First-principles data

Na6PtF12 (space group P-1) was studied in r2SCAN shifted to the HSE06 gap, where its long-wavelength refractive index equals 1.66, its electronic contribution to the dielectric constant equals 2.74, its 589 nm refractive index equals 2.25, its long-wavelength Δn equals 0.508, its birefringence at 589 nm equals 1.702 and its photon energy at which the direct absorption coefficient reaches 1 μm⁻¹ equals 2.14 eV.
Within r2SCAN shifted to the HSE06 gap, CsKSnO3 (space group C2/c) is found to have a long-wavelength refractive index of 1.76, an electronic contribution to the dielectric constant of 3.09, a 589 nm refractive index of 1.79, a long-wavelength Δn of 0.051, a birefringence at 589 nm of 0.057 and an Abbe's number of 33.
C13H18BrNO2 (space group P-1) was studied in r2SCAN+rVV10 shifted to the HSE06 gap, where its long-wavelength refractive index equals 1.76, its electronic contribution to the dielectric constant equals 3.09, its 589 nm refractive index equals 1.81, its long-wavelength Δn equals 0.401, its birefringence at 589 nm equals 0.480 and its Abbe's number equals 18.
Mg3VO4 (space group Pm-3m) was studied in r2SCAN+U shifted to the HSE06 gap, where its long-wavelength refractive index equals 1.85, its electronic contribution to the dielectric constant equals 3.41, its 589 nm refractive index equals 1.88, its Abbe's number equals 38, its photon energy at which the direct absorption coefficient reaches 1 μm⁻¹ equals 4.51 eV and its calculated absorption edge offset above Eg equals 1.67 eV.
Within r2SCAN shifted to the HSE06 gap, calcium gallogermanate (space group C2) is found to have a long-wavelength refractive index of 1.78, an electronic contribution to the dielectric constant of 3.17, a 589 nm refractive index of 1.80, a long-wavelength Δn of 0.044, a birefringence at 589 nm of 0.045 and an Abbe's number of 50. In experiments on Ca3Ga2Ge4O14 (P321), the refractive index is 1.8239 (at 589 nm, greatest principal value).
Within r2SCAN shifted to the HSE06 gap, KTlBaF6 (space group P-31c) is found to have a long-wavelength refractive index of 1.47, an electronic contribution to the dielectric constant of 2.16, a 589 nm refractive index of 1.48, a long-wavelength Δn of 0.016, a birefringence at 589 nm of 0.017 and an Abbe's number of 55.
manganese dihydrogen diphosphate (space group C2/c) was studied in r2SCAN+U shifted to the HSE06 gap, where its long-wavelength refractive index equals 1.60, its electronic contribution to the dielectric constant equals 2.57, its 589 nm refractive index equals 1.62, its long-wavelength Δn equals 0.071, its birefringence at 589 nm equals 0.073 and its Abbe's number equals 76.
Within r2SCAN+U shifted to the HSE06 gap, YCoF5 (space group C2/c) is found to have a long-wavelength refractive index of 1.47, an electronic contribution to the dielectric constant of 2.17, a 589 nm refractive index of 1.48, a long-wavelength Δn of 0.020, a birefringence at 589 nm of 0.021 and an Abbe's number of 80.
Na2HfTe3O12 (space group R-3m) was studied in r2SCAN shifted to the HSE06 gap, where its long-wavelength refractive index equals 1.77, its electronic contribution to the dielectric constant equals 3.12, its 589 nm refractive index equals 1.80, its long-wavelength Δn equals 0.054, its birefringence at 589 nm equals 0.060 and its Abbe's number equals 31.
Within r2SCAN+rVV10 shifted to the HSE06 gap, K3AgZr2Se6 (space group C2/m) is found to have a long-wavelength refractive index of 2.63, an electronic contribution to the dielectric constant of 6.90, a 589 nm refractive index of 3.41, a long-wavelength Δn of 0.318, a birefringence at 589 nm of 1.084 and a photon energy at which the direct absorption coefficient reaches 1 μm⁻¹ of 2.12 eV.
Rb2PbGeCl6 (space group P1) was studied in r2SCAN+rVV10 shifted to the HSE06 gap, where its long-wavelength refractive index equals 2.01, its electronic contribution to the dielectric constant equals 4.02, its 589 nm refractive index equals 2.15, its long-wavelength Δn equals 0.071, its birefringence at 589 nm equals 0.140 and its photon energy at which the direct absorption coefficient reaches 1 μm⁻¹ equals 2.44 eV.
Within r2SCAN+rVV10 shifted to the HSE06 gap, C22H42Si2 (space group P-1) is found to have a long-wavelength refractive index of 1.68, an electronic contribution to the dielectric constant of 2.82, a 589 nm refractive index of 1.72, a long-wavelength Δn of 0.253, a birefringence at 589 nm of 0.306 and an Abbe's number of 25.
Within r2SCAN+U shifted to the HSE06 gap, Tl2HgUI6 (space group P1) is found to have a long-wavelength refractive index of 2.05, an electronic contribution to the dielectric constant of 4.20, a 589 nm refractive index of 2.17, a long-wavelength Δn of 0.081, a birefringence at 589 nm of 0.109 and a photon energy at which the direct absorption coefficient reaches 1 μm⁻¹ of 2.41 eV.
LiN3O4·2H2O (space group C2/c) was studied in r2SCAN+rVV10 shifted to the HSE06 gap, where its long-wavelength refractive index equals 1.68, its electronic contribution to the dielectric constant equals 2.81, its 589 nm refractive index equals 1.72, its long-wavelength Δn equals 0.412, its birefringence at 589 nm equals 0.468 and its Abbe's number equals 22.
Within r2SCAN shifted to the HSE06 gap, Li3BaMnN3 (space group R-3) is found to have a long-wavelength refractive index of 2.44, an electronic contribution to the dielectric constant of 5.95, a 589 nm refractive index of 2.74, a long-wavelength Δn of 0.268, a birefringence at 589 nm of 0.373 and a photon energy at which the direct absorption coefficient reaches 1 μm⁻¹ of 2.28 eV.
LiSmO2 (space group P21/c) was studied in r2SCAN shifted to the HSE06 gap, where its long-wavelength refractive index equals 1.95, its electronic contribution to the dielectric constant equals 3.79, its 589 nm refractive index equals 1.98, its long-wavelength Δn equals 0.018, its birefringence at 589 nm equals 0.019 and its Abbe's number equals 43.
Within r2SCAN+rVV10 shifted to the HSE06 gap, MnSn4Te5 (space group I4) is found to have a long-wavelength refractive index of 5.78, an electronic contribution to the dielectric constant of 33.5, a 589 nm refractive index of 4.32, a long-wavelength Δn of 0.318, a birefringence at 589 nm of 1.004 and a photon energy at which the direct absorption coefficient reaches 1 μm⁻¹ of 0.86 eV.
Within r2SCAN shifted to the HSE06 gap, PZO (space group R-3c) is found to have a long-wavelength refractive index of 2.38, an electronic contribution to the dielectric constant of 5.65, a 589 nm refractive index of 2.47, a long-wavelength Δn of 0.031, a birefringence at 589 nm of 0.032 and an Abbe's number of 20. In the lab, PbZrO3 (Pbam) shows a refractive index of 2.16 (at 589 nm, least principal value) and an electronic permittivity of 4.8.
Within r2SCAN shifted to the HSE06 gap, Ca2CuFeO3Se (space group P4/nmm) is found to have a long-wavelength refractive index of 2.34, an electronic contribution to the dielectric constant of 5.46, a 589 nm refractive index of 2.49, a long-wavelength Δn of 0.040, a birefringence at 589 nm of 0.058 and a photon energy at which the direct absorption coefficient reaches 1 μm⁻¹ of 2.37 eV.
Within r2SCAN+rVV10 shifted to the HSE06 gap, ZrTe2Br5 (space group C2/m) is found to have a long-wavelength refractive index of 2.55, an electronic contribution to the dielectric constant of 6.51, a 589 nm refractive index of 1.98, a long-wavelength Δn of 0.577, a birefringence at 589 nm of 0.759 and a photon energy at which the direct absorption coefficient reaches 1 μm⁻¹ of 1.54 eV.
TlFe2PdCl8 (space group C2/m) was studied in r2SCAN+U+rVV10 shifted to the HSE06 gap, where its long-wavelength refractive index equals 2.16, its electronic contribution to the dielectric constant equals 4.68, its long-wavelength Δn equals 0.335, its birefringence at 589 nm equals 2.085, its photon energy at which the direct absorption coefficient reaches 1 μm⁻¹ equals 1.58 eV and its calculated absorption edge offset above Eg equals 0.02 eV.
Within r2SCAN+rVV10 shifted to the HSE06 gap, CsKLiBr3 (space group Cmcm) is found to have a long-wavelength refractive index of 1.64, an electronic contribution to the dielectric constant of 2.69, a 589 nm refractive index of 1.66, a long-wavelength Δn of 0.004, a birefringence at 589 nm of 0.004 and an Abbe's number of 39.
Within r2SCAN shifted to the HSE06 gap, In2CrNpO8 (space group Cmmm) is found to have a long-wavelength refractive index of 2.25, an electronic contribution to the dielectric constant of 5.05, a 589 nm refractive index of 2.35, a long-wavelength Δn of 0.332, a birefringence at 589 nm of 0.411 and a photon energy at which the direct absorption coefficient reaches 1 μm⁻¹ of 2.98 eV.
Within r2SCAN shifted to the HSE06 gap, RaYbSi4N7 (space group P63mc) is found to have a long-wavelength refractive index of 2.04, an electronic contribution to the dielectric constant of 4.17, a 589 nm refractive index of 2.08, a long-wavelength Δn of 0.019, a birefringence at 589 nm of 0.024 and an Abbe's number of 37.